DFT results

AsBeNa [P6̄m2] / WC / theoretical smallest direct gap 1.293 eV
CeK₂Se₄Y [P2/m] / r2SCAN+rVV10 / effective mass of electrons along the crystallographic b axis 1.9 m₀ / electron mass 7° off the [101] direction 2.0 m₀ / electron mass 3° off the [101̄] direction 2.4 m₀
Ga₂PdPt [P2₁] / r2SCAN / N(EF) 0.22 per eV per atom
La₂O₄Sr [Fd3̄m], 300 K / r2SCAN / 3rd-order/2nd-order force ratio in percent for thermal displacements with classical statistics 17 / percentage contribution of four-phonon processes to the scattering of heat-carrying phonons 5 / coherences' conductivity κC as a percentage of total lattice thermal conductivity 4
CSi₂Sn [Fmm2] / BEEF-vdW / formation energy from the elements 0.4 eV atom⁻¹
HfIrSn [F4̄3m] / r2SCAN / shear modulus μ 49.3 GPa / tensile modulus 134 GPa
C₂CePa [R3̄m], (101̄4) surface / r2SCAN (remark: on (10−14), next to Ce and Pa, at a higher saddle than the lowest, with the bond at 1.18 Å) / N₂ dissociation TS energy (r2SCAN) -0.06 eV
Rb3K3PuBr8 [R-3m] / r2SCAN+rVV10 / hull distance 29 meV atom⁻¹ / atomization energy per atom 3.31 eV atom⁻¹ / calculated density 3.52 g/cc
MgN₂Si [Pna2₁], temperature: 300 / Boltzmann equation in PET-MAD, on a structure that the potential relaxed and DFT didn't / average phonon thermal conductivity at 300 K from Boltzmann transport with an ML potential 48.55 W m⁻¹ K⁻¹ / BTE-calculated κ_latt in the direction of easiest heat flow at 300 K (ML interatomic potential) 49.85 W m⁻¹ K⁻¹ / min. principal κL (300 K, BTE, MLIP) 46.37 W m⁻¹ K⁻¹ / κL,max/κL,min at 300 K (MLIP, BTE) 1.07 / directionally averaged lattice thermal conductivity κL of the isotopically pure crystal at 300 K from the phonon BTE with an ML potential 50.59 W m⁻¹ K⁻¹ / avg. phonon linewidth/frequency (300 K, BTE, ML potential) 0.47 %
fcc Au (100)/tetragonal Ba₂ZnN₂ (001) / r2SCAN+rVV10 / minimum atom–atom distance between film and substrate 3.58 Å / interfacial dipole 3.48 eV
Rh₄RuV [Cmmm] / r2SCAN / shear modulus μ 153 GPa / tensile modulus 389 GPa / Poisson's coefficient ν 0.27 / calculated density 11.5 g/cc / bulk modulus 280 GPa / A^U 0.56
BiCl₆K₃ [P2₁/c] / r2SCAN+rVV10 / theoretical bandgap energy 4.6 eV
UCoC2 [P4/nmm] / r2SCAN, quasi-harmonic to first order / mean linear thermal expansion coefficient at 300 K from r2SCAN 9.8 ppm/K / average linear thermal expansion coefficient from 300 to 1000 K calculated with r2SCAN 11.4 ppm/K / r2SCAN Grüneisen parameter γ at 300 K 2.03 / constant-volume thermal pressure coefficient at 300 K from the r2SCAN functional 6.02 MPa/K
ZrPt4Sn [F-43m], on the lattice of ZrNi4Sn / r2SCAN / ⟨dNN⟩ 2.565 Å / mean distance between the platinum site and the 6 closest atoms 2.428 Å
Al₅Cu₂La [Immm] / r2SCAN / cell volume per atom 18 Å^3/atom
LaPt₂Zn₄ [P4₂/mnm] / r2SCAN (remark: metallic, and in good metals electrons carry most of the heat) / K/μ 4.14 / longitudinal wave velocity 3.74 km s⁻¹ / vt 1.60 km s⁻¹ / average elastic wave velocity vm 1.81 km s⁻¹ / ΘD 207 K / minimum lattice thermal conductivity κ_min 0.57 W m⁻¹ K⁻¹
CaFe₀.₂₅Mo₀.₇₅O₃ [Pnma], random substitutional alloy / r2SCAN+U (remark: One of its two starts of the spins gave no result, and may have been far lower, so its energies are only upper limits) / mean nearest-neighbor Mo–O bond distance 2.01 Å / mean nearest-neighbor Fe–O bond distance 2.04 Å
AcNpO₆Y [P3̄1c] / r2SCAN / Np-projected spin moment magnitude from a calculation with spin-orbit coupling 0.94 μ_B / total spin magnetic moment with spin-orbit coupling 0.94 μB per formula unit
Cd₈Mg₂S₆Se₃Te [Pm] / PBEsol / me* 0.11 m₀
AgAuF₆ [P3̄] / SevenNet-l3i5+D3(BJ) (machine-learned potential) (remark: doubtful: it relaxed to a cell whose proportions differ from the given one's by over 8%) / max. Γ phonon freq. (computed cell) 477.9 1/cm / energy relative to the ordered R3̄ structure 54.74 meV atom⁻¹
Zr2FeSi [Amm2] / r2SCAN / net spin moment 0.0 μB per atom
Cd₄Cr₂Rh₃Ru₃ [Pmmm] / PBEsol / formation energy from the elements 0.1 eV atom⁻¹
FeO₆SnSr₂ [P4/mmm] / r2SCAN+U / ρλ figure of merit along the worst transport axis 46.8 ×10⁻¹⁶ Ω m² / degree of transport spin polarisation 100 %
NaAg2IrBr8 [P-1] / r2SCAN+rVV10 / exfoliation energy (E_exf) 15.1 meV/Å^2 / E_exfoliation 68 meV atom⁻¹ / monolayer ionization energy 6.62 eV